Simulation summary

With DFT (r2SCAN), we obtain for triclinic Al2MgSi10O24 (space group P1) a computed bandgap of 4.9 eV.
With hybrid DFT (HSE06), we obtain for orthorhombic Hg2Ag2RbF7 (space group Immm) a computed bandgap of 1.5 eV.
With hybrid DFT (HSE06), we obtain for trigonal HgAs2O6 (space group P-31m) a computed bandgap of 2.6 eV.
Calculations on orthorhombic SrB2O4 (space group Pbcn) with hybrid DFT (HSE06) yield a computed bandgap of 6.9 eV.
With hybrid DFT (HSE06), we obtain for a substitutionally disordered alloy of Cu2Zn0.25Mn0.75SiS4 (space group Pmn2_1) a computed bandgap of 2.8 eV.
Calculations on tetragonal Ge3C2 (space group I-4m2) (under an applied pressure of 2 GPa) with MS-B86bl yield a computed bandgap of 0.0 eV.
Calculations on monoclinic SnLa2K2S6 (space group C2/m) with r2SCAN+rVV10 yield a computed bandgap of 1.8 eV.
With hybrid DFT (HSE06), we obtain for tetragonal Ag2Cs3F7 (space group I4/mmm) a computed bandgap of 0.0 eV.